Computed values

Q: What does HSE06 + spin-orbit coupling give for electrons in Sr3Co(CN)3 [P63/m]?
A: The Seebeck coefficient at 300 K (doping 1e+18 per cm³) is -476 μV/K, the Seebeck coefficient at 300 K (doping 1e+19 per cm³) is -281 μV/K, the Seebeck coefficient at 300 K (doping 1e+20 per cm³) is -110 μV/K and the Seebeck coefficient at 300 K (doping 1e+21 per cm³) is -28 μV/K.

Q: What does r2SCAN + spin-orbit coupling give for hole transport in SmCdGa [P$\bar{6}$2m, #189] (remark: The undoped crystal's own electrons and holes change the coefficient by 10 μV/K or more up to 10²⁰ per cm³ at 300 K, up to 10²¹ at 600 K and up to 10²¹ at 900 K, and the second set's often at heavier doping and lower temperature too. Those values, of which some even have their sign reversed, hang on the overlap, and on giving electrons and holes the same relaxation time. r2SCAN can close a real gap. In the DFT code and without spin-orbit coupling, HSE06 gives these bands no gap)?
A: The Seebeck coefficient at 300 K (doping 1e+18 per cm³) is -17 μV/K, the Seebeck coefficient at 300 K (doping 1e+19 per cm³) is -18 μV/K, the Seebeck coefficient at 300 K (doping 1e+20 per cm³) is -19 μV/K and the Seebeck coefficient at 300 K (doping 1e+21 per cm³) is 30 μV/K.

Q: What does r2SCAN + spin-orbit coupling give for electron carriers in Ag$_{2}$HgGeSe$_{2}$S$_{2}$ [Fmm2, #42] (remark: The undoped crystal's own electrons and holes change the coefficient by 10 μV/K or more up to 10¹⁸ per cm³ at 600 K and up to 10¹⁹ at 900 K, and the second set's often at heavier doping and lower temperature too. Those values hang on the gap, and on giving electrons and holes the same relaxation time. r2SCAN usually makes a gap too narrow. HSE06 gives these bands a gap of 0.82 eV)?
A: The Seebeck coefficient at 300 K (doping 1e+18 per cm³) is -168 μV/K and the Seebeck coefficient at 300 K (doping 1e+19 per cm³) is -60 μV/K.

Task: estimate the HSE06 + spin-orbit coupling result for holes in Pb2O(SeO4) [C2/m].
Answer: Seebeck coefficient at 300 K (doping 1e+18 per cm³) 625 μV/K, Seebeck coefficient at 300 K (doping 1e+19 per cm³) 427 μV/K, Seebeck coefficient at 300 K (doping 1e+20 per cm³) 231 μV/K and Seebeck coefficient at 300 K (doping 1e+21 per cm³) 57 μV/K

Task: estimate the r2SCAN + spin-orbit coupling result for electron carriers in K$_{3}$VO(CO$_{3}$)(O$_{2}$)$_{2}$ [Cm, #8] (remark: The electrons are so heavy that they may hop rather than move in bands, which the calculation assumes).
Answer: Seebeck coefficient at 300 K (doping 1e+18 per cm³) -750 μV/K, Seebeck coefficient at 300 K (doping 1e+19 per cm³) -552 μV/K, Seebeck coefficient at 300 K (doping 1e+20 per cm³) -353 μV/K and Seebeck coefficient at 300 K (doping 1e+21 per cm³) -155 μV/K

Q: What does r2SCAN + spin-orbit coupling give for hole transport in SrMgP$_{2}$O$_{7}$ [P2$_{1}$/c, #14] (remark: The holes are so heavy that they may hop rather than move in bands, which the calculation assumes)?
A: The Seebeck coefficient at 300 K (doping 1e+18 per cm³) is 770 μV/K, the Seebeck coefficient at 300 K (doping 1e+19 per cm³) is 571 μV/K, the Seebeck coefficient at 300 K (doping 1e+20 per cm³) is 373 μV/K and the Seebeck coefficient at 300 K (doping 1e+21 per cm³) is 175 μV/K.

Task: estimate the r2SCAN + spin-orbit coupling result for hole transport in Ba$_{3}$La$_{4}$O$_{9}$ [R3, #146].
Answer: Seebeck coefficient at 300 K (doping 1e+18 per cm³) 677 μV/K, Seebeck coefficient at 300 K (doping 1e+19 per cm³) 479 μV/K, Seebeck coefficient at 300 K (doping 1e+20 per cm³) 287 μV/K and Seebeck coefficient at 300 K (doping 1e+21 per cm³) 119 μV/K

Q: What does r2SCAN + spin-orbit coupling give for hole transport in Nd$_{2}$HgO$_{4}$ [C2/m, #12]?
A: The Seebeck coefficient at 300 K (doping 1e+18 per cm³) is 753 μV/K, the Seebeck coefficient at 300 K (doping 1e+19 per cm³) is 554 μV/K, the Seebeck coefficient at 300 K (doping 1e+20 per cm³) is 356 μV/K and the Seebeck coefficient at 300 K (doping 1e+21 per cm³) is 161 μV/K.

Q: What does r2SCAN + spin-orbit coupling give for hole transport in AlSiTe [R$\bar{3}$m, #166] (remark: The undoped crystal's own electrons and holes change the coefficient by 10 μV/K or more up to 10¹⁸ per cm³ at 900 K, and the second set's often at heavier doping and lower temperature too. Those values hang on the gap, and on giving electrons and holes the same relaxation time. r2SCAN usually makes a gap too narrow. HSE06 gives these bands a gap of 1.44 eV)?
A: The Seebeck coefficient at 300 K (doping 1e+18 per cm³) is 407 μV/K, the Seebeck coefficient at 300 K (doping 1e+19 per cm³) is 216 μV/K and the Seebeck coefficient at 300 K (doping 1e+20 per cm³) is 72 μV/K.

Q: What does HSE06 + spin-orbit coupling give for holes in Ba2SrS3 [Immm]?
A: The Seebeck coefficient at 300 K (doping 1e+18 per cm³) is 569 μV/K, the Seebeck coefficient at 300 K (doping 1e+19 per cm³) is 373 μV/K, the Seebeck coefficient at 300 K (doping 1e+20 per cm³) is 196 μV/K and the Seebeck coefficient at 300 K (doping 1e+21 per cm³) is 104 μV/K.

Q: What does HSE06 + spin-orbit coupling give for hole transport in LaSe$_{2}$ [P2$_{1}$/c, #14]?
A: The Seebeck coefficient at 300 K (doping 1e+18 per cm³) is 562 μV/K, the Seebeck coefficient at 300 K (doping 1e+19 per cm³) is 364 μV/K, the Seebeck coefficient at 300 K (doping 1e+20 per cm³) is 170 μV/K and the Seebeck coefficient at 300 K (doping 1e+21 per cm³) is 23 μV/K.

Q: What does HSE06 + spin-orbit coupling give for holes in GaSiO3 [P-31m]?
A: The Seebeck coefficient at 300 K (doping 1e+18 per cm³) is 471 μV/K, the Seebeck coefficient at 300 K (doping 1e+19 per cm³) is 277 μV/K, the Seebeck coefficient at 300 K (doping 1e+20 per cm³) is 110 μV/K and the Seebeck coefficient at 300 K (doping 1e+21 per cm³) is 53 μV/K.

Task: estimate the HSE06 + spin-orbit coupling result for hole transport in AuSeO$_{3}$ [P$\bar{1}$, #2].
Answer: Seebeck coefficient at 300 K (doping 1e+18 per cm³) 664 μV/K, Seebeck coefficient at 300 K (doping 1e+19 per cm³) 466 μV/K, Seebeck coefficient at 300 K (doping 1e+20 per cm³) 268 μV/K and Seebeck coefficient at 300 K (doping 1e+21 per cm³) 87 μV/K

Task: estimate the r2SCAN + spin-orbit coupling result for holes in GaAlO3 [Pna21] (remark: The holes are so heavy that they may hop rather than move in bands, which the calculation assumes).
Answer: Seebeck coefficient at 300 K (doping 1e+18 per cm³) 790 μV/K, Seebeck coefficient at 300 K (doping 1e+19 per cm³) 592 μV/K, Seebeck coefficient at 300 K (doping 1e+20 per cm³) 393 μV/K and Seebeck coefficient at 300 K (doping 1e+21 per cm³) 192 μV/K

Task: estimate the r2SCAN + spin-orbit coupling result for electrons in ThReB4 [Cmmm] (remark: The undoped crystal's own electrons and holes change the coefficient by 10 μV/K or more up to 10²¹ per cm³ at 300 K, up to 10²¹ at 600 K and up to 10²¹ at 900 K, and the second set's often at heavier doping and lower temperature too. Those values hang on the overlap, and on giving electrons and holes the same relaxation time. r2SCAN can close a real gap. HSE06 gives these bands no gap).
Answer: Seebeck coefficient at 300 K (doping 1e+18 per cm³) -7 μV/K, Seebeck coefficient at 300 K (doping 1e+19 per cm³) -7 μV/K, Seebeck coefficient at 300 K (doping 1e+20 per cm³) -7 μV/K and Seebeck coefficient at 300 K (doping 1e+21 per cm³) -4 μV/K

Task: estimate the r2SCAN + spin-orbit coupling result for electron carriers in Hg$_{2}$SnSiP$_{4}$ [I$\bar{4}$, #82] (remark: The undoped crystal's own electrons and holes change the coefficient by 10 μV/K or more up to 10¹⁸ per cm³ at 900 K, and the second set's often at heavier doping and lower temperature too. Those values hang on the gap, and on giving electrons and holes the same relaxation time. r2SCAN usually makes a gap too narrow. HSE06 gives these bands a gap of 1.17 eV).
Answer: Seebeck coefficient at 300 K (doping 1e+18 per cm³) -173 μV/K, Seebeck coefficient at 300 K (doping 1e+19 per cm³) -56 μV/K and Seebeck coefficient at 300 K (doping 1e+20 per cm³) -51 μV/K

Task: estimate the HSE06 + spin-orbit coupling result for electron carriers in Na$_{3}$BeAlSi$_{2}$O$_{8}$ [P2$_{1}$2$_{1}$2, #18].
Answer: Seebeck coefficient at 300 K (doping 1e+18 per cm³) -403 μV/K, Seebeck coefficient at 300 K (doping 1e+19 per cm³) -212 μV/K and Seebeck coefficient at 300 K (doping 1e+20 per cm³) -68 μV/K

Task: estimate the HSE06 + spin-orbit coupling result for electrons in Zn3MoN4 [Pmn21].
Answer: Seebeck coefficient at 300 K (doping 1e+18 per cm³) -692 μV/K, Seebeck coefficient at 300 K (doping 1e+19 per cm³) -494 μV/K, Seebeck coefficient at 300 K (doping 1e+20 per cm³) -300 μV/K and Seebeck coefficient at 300 K (doping 1e+21 per cm³) -125 μV/K

Q: What does r2SCAN + spin-orbit coupling give for hole transport in W$_{3}$MoSe$_{8}$ [P$\bar{6}$m2, #187] (remark: The undoped crystal's own electrons and holes change the coefficient by 10 μV/K or more up to 10¹⁸ per cm³ at 900 K, and the second set's often at heavier doping and lower temperature too. Those values hang on the gap, and on giving electrons and holes the same relaxation time. r2SCAN usually makes a gap too narrow. HSE06 gives these bands a gap of 1.31 eV)?
A: The Seebeck coefficient at 300 K (doping 1e+18 per cm³) is 485 μV/K, the Seebeck coefficient at 300 K (doping 1e+19 per cm³) is 292 μV/K, the Seebeck coefficient at 300 K (doping 1e+20 per cm³) is 144 μV/K and the Seebeck coefficient at 300 K (doping 1e+21 per cm³) is 35 μV/K.

Task: estimate the r2SCAN + spin-orbit coupling result for hole transport in LaAg$_{2}$BiS$_{4}$ [P2/m, #10] (remark: The undoped crystal's own electrons and holes change the coefficient by 10 μV/K or more up to 10¹⁹ per cm³ at 900 K, and the second set's often at heavier doping and lower temperature too. Those values hang on the gap, and on giving electrons and holes the same relaxation time. r2SCAN usually makes a gap too narrow. HSE06 gives these bands a gap of 1.05 eV).
Answer: Seebeck coefficient at 300 K (doping 1e+18 per cm³) 517 μV/K, Seebeck coefficient at 300 K (doping 1e+19 per cm³) 330 μV/K, Seebeck coefficient at 300 K (doping 1e+20 per cm³) 178 μV/K and Seebeck coefficient at 300 K (doping 1e+21 per cm³) 50 μV/K

Task: estimate the r2SCAN + spin-orbit coupling result for hole transport in In$_{3}$AlN$_{4}$ [Cm, #8] (remark: The undoped crystal's own electrons and holes change the coefficient by 10 μV/K or more up to 10¹⁹ per cm³ at 900 K, and the second set's often at heavier doping and lower temperature too. Those values, of which some even have their sign reversed, hang on the gap, and on giving electrons and holes the same relaxation time. r2SCAN usually makes a gap too narrow. HSE06 gives these bands a gap of 1.42 eV).
Answer: Seebeck coefficient at 300 K (doping 1e+18 per cm³) 518 μV/K, Seebeck coefficient at 300 K (doping 1e+19 per cm³) 323 μV/K, Seebeck coefficient at 300 K (doping 1e+20 per cm³) 154 μV/K and Seebeck coefficient at 300 K (doping 1e+21 per cm³) 91 μV/K

Task: estimate the HSE06 + spin-orbit coupling result for hole transport in HgCdTe$_{2}$ [R3m, #160].
Answer: Seebeck coefficient at 300 K (doping 1e+18 per cm³) 440 μV/K, Seebeck coefficient at 300 K (doping 1e+19 per cm³) 248 μV/K, Seebeck coefficient at 300 K (doping 1e+20 per cm³) 92 μV/K and Seebeck coefficient at 300 K (doping 1e+21 per cm³) 25 μV/K

Task: estimate the HSE06 + spin-orbit coupling result for electrons in NaMgF3 [Pnma].
Answer: Seebeck coefficient at 300 K (doping 1e+18 per cm³) -415 μV/K, Seebeck coefficient at 300 K (doping 1e+19 per cm³) -224 μV/K and Seebeck coefficient at 300 K (doping 1e+20 per cm³) -74 μV/K

Q: What does HSE06 + spin-orbit coupling give for electron carriers in monoclinic Ba$_{2}$MgSi$_{2}$O$_{7}$?
A: The Seebeck coefficient at 300 K (doping 1e+18 per cm³) is -390 μV/K, the Seebeck coefficient at 300 K (doping 1e+19 per cm³) is -200 μV/K and the Seebeck coefficient at 300 K (doping 1e+20 per cm³) is -62 μV/K.

Task: estimate the HSE06 + spin-orbit coupling result for electrons in Mg4ZnSe5 [R3m].
Answer: Seebeck coefficient at 300 K (doping 1e+18 per cm³) -288 μV/K, Seebeck coefficient at 300 K (doping 1e+19 per cm³) -117 μV/K and Seebeck coefficient at 300 K (doping 1e+20 per cm³) -29 μV/K

Task: estimate the HSE06 + spin-orbit coupling result for holes in WMo2Te2Se4 [P3m1].
Answer: Seebeck coefficient at 300 K (doping 1e+18 per cm³) 590 μV/K, Seebeck coefficient at 300 K (doping 1e+19 per cm³) 393 μV/K, Seebeck coefficient at 300 K (doping 1e+20 per cm³) 200 μV/K and Seebeck coefficient at 300 K (doping 1e+21 per cm³) 33 μV/K

Q: What does HSE06 + spin-orbit coupling give for electron carriers in Ag$_{2}$In$_{2}$Te$_{3}$Se [C2, #5]?
A: The Seebeck coefficient at 300 K (doping 1e+18 per cm³) is -187 μV/K and the Seebeck coefficient at 300 K (doping 1e+19 per cm³) is -62 μV/K.

Task: estimate the r2SCAN + spin-orbit coupling result for hole transport in vacancy-ordered double perovskite Rb$_{2}$PtI$_{6}$ (remark: The undoped crystal's own electrons and holes change the coefficient by 10 μV/K or more up to 10¹⁹ per cm³ at 600 K and up to 10²⁰ at 900 K, and the second set's often at heavier doping and lower temperature too. Those values, of which some even have their sign reversed, hang on the gap, and on giving electrons and holes the same relaxation time. r2SCAN usually makes a gap too narrow. HSE06 gives these bands a gap of 0.91 eV).
Answer: Seebeck coefficient at 300 K (doping 1e+18 per cm³) 565 μV/K, Seebeck coefficient at 300 K (doping 1e+19 per cm³) 369 μV/K, Seebeck coefficient at 300 K (doping 1e+20 per cm³) 187 μV/K and Seebeck coefficient at 300 K (doping 1e+21 per cm³) 72 μV/K

Q: What does r2SCAN + spin-orbit coupling give for electron carriers in CuGaCOCl$_{4}$ [P$\bar{1}$, #2]?
A: The Seebeck coefficient at 300 K (doping 1e+18 per cm³) is -656 μV/K, the Seebeck coefficient at 300 K (doping 1e+19 per cm³) is -458 μV/K, the Seebeck coefficient at 300 K (doping 1e+20 per cm³) is -262 μV/K and the Seebeck coefficient at 300 K (doping 1e+21 per cm³) is -82 μV/K.

Task: estimate the HSE06 + spin-orbit coupling result for hole transport in In$_{2}$Se$_{2}$S [I4$_{1}$md, #109].
Answer: Seebeck coefficient at 300 K (doping 1e+18 per cm³) 491 μV/K, Seebeck coefficient at 300 K (doping 1e+19 per cm³) 302 μV/K, Seebeck coefficient at 300 K (doping 1e+20 per cm³) 159 μV/K and Seebeck coefficient at 300 K (doping 1e+21 per cm³) 73 μV/K

Q: What does HSE06 + spin-orbit coupling give for holes in InBF4 [Pnma] (remark: The holes are so heavy that they may hop rather than move in bands, which the calculation assumes)?
A: The Seebeck coefficient at 300 K (doping 1e+18 per cm³) is 816 μV/K, the Seebeck coefficient at 300 K (doping 1e+19 per cm³) is 618 μV/K, the Seebeck coefficient at 300 K (doping 1e+20 per cm³) is 420 μV/K and the Seebeck coefficient at 300 K (doping 1e+21 per cm³) is 223 μV/K.

Task: estimate the r2SCAN + spin-orbit coupling result for hole transport in Li$_{3}$RhH$_{4}$ [Cmcm, #63] (remark: The undoped crystal's own electrons and holes change the coefficient by 10 μV/K or more up to 10¹⁹ per cm³ at 600 K and up to 10²⁰ at 900 K, and the second set's often at heavier doping and lower temperature too. Those values, of which some even have their sign reversed, hang on the gap, and on giving electrons and holes the same relaxation time. r2SCAN usually makes a gap too narrow. HSE06 gives these bands a gap of 1.00 eV).
Answer: Seebeck coefficient at 300 K (doping 1e+18 per cm³) 676 μV/K, Seebeck coefficient at 300 K (doping 1e+19 per cm³) 478 μV/K, Seebeck coefficient at 300 K (doping 1e+20 per cm³) 281 μV/K and Seebeck coefficient at 300 K (doping 1e+21 per cm³) 93 μV/K